Simulation summary

SrTl (Pm-3m); GGA-PBEsol; conventional cell volume: 65.16 Å³; number of formula units Z: 1
GaMg2AgTe4 (I-42m, no. 121); HSE06+D3; conventional cell volume (Z = 2): 489.9 Å³
WIn2N4 (Pnma, no. 62); r²SCAN; conventional cell volume (Z = 4): 387.5 Å³
Nb5B8Cl2 (P-3m1); r2SCAN+rVV10; conventional cell volume: 168.0 Å³; number of formula units Z: 1; volume per atom: 11.20 Å³
AuYSrS3 (P21/m, no. 11); GGA-PBEsol; conventional cell volume (Z = 2): 271.6 Å³
ThCr2Si2-type ScCo2Si2; MACE-MPA-0 (machine-learned potential); conventional cell volume (Z = 2): 136.6 Å³
Sn3InAgAu (Pmm2, no. 25); r²SCAN; conventional cell volume (6 atoms): 149.6 Å³; volume per atom: 24.94 Å³
Na3SeO4H (P-43m, no. 215); SG4; conventional cell volume: 131.0 Å³; number of atoms in the cell: 9; volume per atom: 14.56 Å³
Na6Cd2O8 (P3m1, no. 156); r2SCAN+rVV10; conventional cell volume: 210.2 Å³; number of atoms in the cell: 16
TiHfS2Se2 (Pm, no. 6); PBE+D3(BJ); conventional cell volume: 126.7 Å³; number of formula units Z: 1
Ca2Ni4GeP3 (P-4m2); r²SCAN; conventional cell volume (10 atoms): 146.3 Å³; volume per atom: 14.63 Å³
Ag2P (P6/mmm, no. 191); GGA-PBE; conventional cell volume: 53.53 Å³; number of formula units Z: 1; volume per atom: 17.84 Å³
HfMn2Ni9 (P4/mmm); PET-OMat-S (machine-learned potential); conventional cell volume: 141.6 Å³; number of atoms in the cell: 12
ZrSiC2 (R3m, no. 160); r²SCAN; conventional cell volume (hexagonal axes, 24 atoms): 320.0 Å³
RuZrSr2O6 (P4/mmm, no. 123); LDA (remark: doubtful); conventional cell volume: 126.9 Å³; number of atoms in the cell: 10
AgAlTi2 (P4/mmm, no. 123); r2SCAN+D3(BJ)-ATM; conventional cell volume: 64.64 Å³; number of formula units Z: 1
Bi2Ag2S3Te3 (Cm, no. 8); GGA-PBEsol; conventional cell volume: 559.8 Å³; number of formula units Z: 2
PtNaSi (Pnma, no. 62); r2SCAN+rVV10; conventional cell volume (Z = 4): 201.5 Å³
NbMoSn2S5Se3 (Cm); r2SCAN+rVV10; conventional cell volume: 556.1 Å³; number of atoms in the cell: 24
MoNa3O4Cl (P4/nmm, no. 129); HSE06+D3; conventional cell volume (18 atoms): 284.9 Å³; volume per atom: 15.83 Å³
Ta2TiHfGe2 (I4mm, no. 107); PET-OMat-S (machine-learned potential); conventional cell volume: 214.8 Å³; number of formula units Z: 2; volume per atom: 17.90 Å³
InYSeS2 (Cm, no. 8); HSE06+D3; conventional cell volume: 265.5 Å³; number of atoms in the cell: 10
CoFeMn (P3m1, no. 156); GGA-PBEsol (remark: doubtful); conventional cell volume (Z = 1): 30.22 Å³
Hf4SrN6 (Cmcm, no. 63); r²SCAN; conventional cell volume: 574.6 Å³; number of atoms in the cell: 44